Calculated properties

[r2SCAN+rVV10] Pb2SiGe2 [Cm] (remark: doubtful: the k-mesh, or the interpolation on it, may be too coarse): density of electronic states g(E) within roughly 0.2 eV on either side of the Fermi level = 0.144 states/eV per atom
[r2SCAN+rVV10 shifted to the HSE06 gap] MgGeBr4 [C2/m]: static index of refraction (electronic only) = 2.15, optical permittivity ε_opt = 4.64, refractive index at a wavelength of 589 nm = 2.25, Δn(λ → ∞) = 0.100, optical anisotropy Δn (589 nm) = 0.117, constringence = 16
[HSE] NiFe2Hf3 [P4/mmm], +3% axial strain along [100] at fixed cross-section: minimum optical phonon frequency ω_min at the Γ point (imaginary modes negative) = 35.74 cm-1
[r²SCAN] IrCo [C2/m]: Fermi-level density of states = 0.92 per eV per atom
[r2SCAN + spin-orbit coupling] MgCu2S2 [P-3m1]: Sa (undoped, 900 K) = -608 μV/K, intrinsic Scc(900 K) = -469 μV/K
[r2SCAN+rVV10] PbS (100) covered by ErAs (100) (remark: this method failed a lab check: work of separation): work of separation per unit area = 1.42 J m-2
[DD-RSH-CAM] Mg2Cd3TeS4 [I-4m2], S vacancy, site 4f at 0 0.5 0.64 (remark: further charges may be stable): (2+/0) charge transition level above the VBM = 1.05 eV, (2+/0) charge transition level below the CBM = 1.26 eV
[r²SCAN] BiBaAsO6 [P312]: hull distance = 106 meV per atom, E_coh = 4.37 eV atom⁻¹, volumetric mass density = 6.15 g/cc, formation energy with SOC = -1.629 eV atom⁻¹